Calculated properties

Ba3Al2P4 [C2/c] | r2SCAN+rVV10 | volume of the conventional unit cell 993.2 Å³ | number of atoms in the cell 36
CeYbPo3 [Cmcm] | r2SCAN+rVV10 | volume of the conventional unit cell 704.4 Å³ | number of atoms in the cell 20 | volume per atom 35.22 Å³
Cs2BiF6 [Fm-3m] | PBEsol | cell volume V 797.2 Å³ | number of formula units Z 4
Mg2Zn8Se8TeS [C2] | r2SCAN | unit-cell volume 943.8 Å³ | number of formula units Z 2 | volume per atom 23.60 Å³
CaLaRh2 [Fm-3m] | r2SCAN+rVV10 | volume of the unit cell 335.3 Å³ | number of atoms in the cell 16
Mg3PdAl3SnGe [P-6] | PBEsol | unit cell volume (9 atoms) 167.4 Å³
La2Ti3O9 [C2/m] | r2SCAN | unit cell volume 699.4 Å³ | number of formula units Z 4
NaBC [P-6m2] | PBEsol | unit cell volume 28.33 Å³ | number of atoms in the cell 3
lithium metaborate [Cmc21] | r2SCAN | conventional cell volume 152.0 Å³ | number of formula units Z 4
CoWO3(CO3) [P21/c] | r2SCAN+U | volume of the unit cell (Z = 8) 766.8 Å³
Cs5SiBiAs2 [P21/m] | r2SCAN | cell volume (18 atoms) 783.0 Å³
Rb4KI5 [Immm] | r2SCAN | conventional cell volume 990.2 Å³ | number of formula units Z 2